Simulation summary

Q: What does rev-vdW-DF2 give for ZrPt2S4Se2 (space group Cm)?
A: The volume of the conventional unit cell (18 atoms) is 386.6 Å³.

Q: What does SevenNet-0 (machine-learned potential) give for PbMnSe2 (space group I41/amd)?
A: The volume of the conventional unit cell (32 atoms) is 791.7 Å³.

Task: estimate the r2SCAN meta-GGA result for rhombohedral BaHf(BO3)2 (space group #166).
Answer: volume of the conventional unit cell (hexagonal axes, Z = 3) 389.4 Å³ and volume per atom 12.98 Å³

Task: estimate the PET-OMat-S (machine-learned potential) result for cubic NiHfF6 (space group #225).
Answer: volume of the conventional unit cell (32 atoms) 519.6 Å³

Q: What does GFN1-xTB (tight binding) give for trigonal W3PtS2Se6 (space group #156)?
A: The volume of the conventional unit cell (12 atoms) is 213.6 Å³.

Task: estimate the SevenNet-l3i5 (machine-learned potential) result for rhombohedral HfVCSi (space group #160).
Answer: volume of the conventional unit cell (hexagonal axes) 161.7 Å³ and number of atoms in the cell 12

Task: estimate the PET-OMat-S (machine-learned potential) result for orthorhombic CaSn (space group #63).
Answer: volume of the conventional unit cell (Z = 4) 246.4 Å³ and volume per atom 30.80 Å³

Q: What does r2SCAN meta-GGA give for monoclinic AlInGa2Sb2As2 (space group #6)?
A: The volume of the conventional unit cell is 217.5 Å³ and the number of formula units Z is 1.

Q: What does r2SCAN meta-GGA give for rhombohedral CaHf3O7 (space group #166)?
A: The volume of the conventional unit cell (hexagonal axes) is 763.0 Å³, the number of formula units Z is 6 and the volume per atom is 11.56 Å³.

Task: estimate the r2SCAN+rVV10 result for orthorhombic Hf3GaN (space group #63).
Answer: volume of the conventional unit cell (20 atoms) 323.6 Å³

Q: What does SevenNet-l3i5 (machine-learned potential) give for hexagonal BaPtSb (space group #187)?
A: The volume of the conventional unit cell is 91.05 Å³ and the number of formula units Z is 1.

Task: estimate the DFT (PBEsol) result for trigonal Mg7In2 (space group #162).
Answer: volume of the conventional unit cell 203.9 Å³ and number of atoms in the cell 9

Task: estimate the SevenNet-l3i5 (machine-learned potential) result for Ni3P (space group P63/mmc).
Answer: volume of the conventional unit cell (Z = 2) 83.72 Å³

Q: What does r2SCAN meta-GGA give for orthorhombic ZrFeSi (space group #62)?
A: The volume of the conventional unit cell (Z = 4) is 184.9 Å³.

Task: estimate the r2SCAN meta-GGA result for tetragonal Ti6CoAg (space group #139).
Answer: volume of the conventional unit cell (Z = 2) 255.3 Å³

Task: estimate the r2SCAN meta-GGA result for K3RbBeAs2 (space group R3m).
Answer: volume of the conventional unit cell (hexagonal axes) 743.1 Å³ and number of atoms in the cell 21

Q: What does r2SCAN meta-GGA give for tetragonal AuTl5S2 (space group #140)?
A: The volume of the conventional unit cell (Z = 4) is 867.2 Å³.

Q: What does DFT (PBEsol) give for orthorhombic VW3 (space group #65)?
A: The volume of the conventional unit cell is 120.3 Å³, the number of formula units Z is 2 and the volume per atom is 15.04 Å³.

Q: What does PET-OMAD-S (machine-learned potential) give for orthorhombic Ti5ReMo2 (space group #25)?
A: The volume of the conventional unit cell (8 atoms) is 125.5 Å³.

Task: estimate the PET-OMat-S (machine-learned potential) result for CsLiZn2P2 (space group P-3m1).
Answer: volume of the conventional unit cell 130.6 Å³ and number of atoms in the cell 6

Q: What does HSE06 hybrid DFT give for tetragonal Sr3VO5 (space group #130)?
A: The volume of the conventional unit cell (Z = 4) is 574.6 Å³ and the volume per atom is 15.96 Å³.

Q: What does r2SCAN meta-GGA give for O3-type NaCrS2?
A: The volume of the conventional unit cell (hexagonal axes) is 214.3 Å³, the number of formula units Z is 3 and the volume per atom is 17.86 Å³.

Q: What does PET-OMat-S (machine-learned potential) give for hexagonal AgTlTe (space group #187)?
A: The volume of the conventional unit cell (3 atoms) is 94.56 Å³.

Q: What does SevenNet-l3i5 (machine-learned potential) give for tetragonal Cu3Al (space group #123)?
A: The volume of the conventional unit cell is 49.82 Å³ and the number of atoms in the cell is 4.

Task: estimate the r2SCAN meta-GGA result for monoclinic Cd2Ti2SnO8 (space group #12).
Answer: volume of the conventional unit cell 327.0 Å³ and number of formula units Z 2

Q: What does DFT (PBEsol) give for monoclinic Ru2CuAl6 (space group #12)?
A: The volume of the conventional unit cell is 247.9 Å³, the number of atoms in the cell is 18 and the volume per atom is 13.77 Å³.

Task: estimate the HSE06 hybrid DFT result for tetragonal In3P2As (space group #119).
Answer: volume of the conventional unit cell 318.8 Å³, number of atoms in the cell 12 and volume per atom 26.56 Å³

Task: estimate the DFT (PBEsol) result for tetragonal SrIr2In2 (space group #139).
Answer: volume of the conventional unit cell 220.5 Å³ and number of formula units Z 2

Q: What does PET-OMat-S (machine-learned potential) give for tetragonal Ta4N4Se3S (space group #107)?
A: The volume of the conventional unit cell is 332.5 Å³, the number of formula units Z is 2 and the volume per atom is 13.85 Å³.

Q: What does PET-OMat-S (machine-learned potential) give for cubic HfAgZn2 (space group #225)?
A: The volume of the conventional unit cell (16 atoms) is 269.2 Å³.

Q: What does DFT (PBEsol) give for tetragonal Na5CuN2 (space group #139)?
A: The volume of the conventional unit cell is 367.0 Å³, the number of atoms in the cell is 16 and the volume per atom is 22.94 Å³.

Task: estimate the rev-vdW-DF2 result for monoclinic Zr7Mo16SiO64 (space group #12).
Answer: volume of the conventional unit cell 2811 Å³, number of atoms in the cell 176 and volume per atom 15.97 Å³